Simulation summary

r2SCAN+U+rVV10 gives Cl4CoNaTl (P2_1/m, monoclinic) an energy above the ground-state hull of 47 meV atom⁻¹, a mass density of 3.92 g/cc and an E_form (SOC) of -1.321 eV/atom.
r2SCAN predicts that Cs3Pu(PO4)2 (C2/m) has an energy above the ground-state hull of 0.0 meV atom⁻¹, a cohesive energy (E_coh) of 5.18 eV/atom, a mass density of 5.35 g/cc and an E_form (SOC) of -2.685 eV/atom.
r2SCAN+rVV10 predicts that Cl5Cs3Cu2 (Pnma, orthorhombic) has an energy above the ground-state hull of 9 meV atom⁻¹, a cohesive energy (E_coh) of 3.39 eV/atom and a mass density of 3.81 g/cc.
r2SCAN+rVV10 gives Rb2CrTiS4 (Fddd) an energy above the ground-state hull of 79 meV atom⁻¹, a cohesive energy (E_coh) of 4.20 eV/atom and a mass density of 2.95 g/cc.